Within PBE, LiCrSSe (R3m, no. 160) is found to have a cell volume V (hexagonal axes, 12 atoms) of 207.3 Å³.
tetragonal CaTiO3 (I4/mcm) was studied in rigid-ion Morse (force field), where its unit cell volume (20 atoms) equals 225.7 Å³ and its volume per atom equals 11.28 Å³.
Ba2TaO3(BO3) (P21/m) was studied in r2SCAN, where its conventional cell volume equals 313.2 Å³ and its number of formula units Z equals 2.
Ni2TaPO7 (Cm, no. 8) was studied in HISS (remark: not the ground state), where its cell volume V (Z = 2) equals 260.2 Å³.
InBNSb (Cm, no. 8) was studied in PET-MAD-S 1.6 (machine-learned potential), where its conventional cell volume (8 atoms) equals 158.8 Å³.
BaO4 (C2/c) was studied in vdW-DF2, where its unit cell volume equals 303.7 Å³ and its number of atoms in the cell equals 20.
Within PBE, MgCuSSe (P3m1) is found to have a unit cell volume (4 atoms) of 88.75 Å³.
CrNbO3 (R-3) was studied in PBEsol, where its unit-cell volume (hexagonal axes, 30 atoms) equals 311.3 Å³.
Ba2PCl (R-3m) was studied in r2SCAN, where its unit cell volume (hexagonal axes, 12 atoms) equals 427.0 Å³.
UNBr (P4/nmm) was studied in r2SCAN, where its cell volume V equals 131.6 Å³ and its number of formula units Z equals 2.
Within r²SCAN+rVV10, In2NpBr4Cl2 (C2/m, no. 12) is found to have a cell volume V (18 atoms) of 582.8 Å³ and a volume per atom of 32.38 Å³.
L10 VPt was studied in vdW-DF2, where its cell volume (2 atoms) equals 30.81 Å³.